Computed values

Q: What does MACE-MPA-0 (machine-learned potential) give for a neutral magnesium-on-platinum antisite defect in rhombohedral NiPtMg<sub>4</sub>Li<sub>2</sub> in R-3m, #166 (relative to the pure elements, supercell of 32 atoms)?
A: The formation energy E<sub>f</sub> is 2.81 eV.

Q: What does r²SCAN give for B2 AuLu?
A: The bulk modulus K is 106 GPa.